Calculations on VFeCoNi (space group Pmmm) with DFT (LDA) yield a μ_orb of the most magnetic element of 0.045 μB.